Simulation summary

When Mn3CoGa4 (P4/mmm) is calculated with r2SCAN (remark: another spin order may be lower), the net moment is 7.92 μB/formula unit.